First-principles data

PBEsol predicts that Rb2CsTeH in P4/mmm has a conduction-band effective mass of 0.41 mₑ.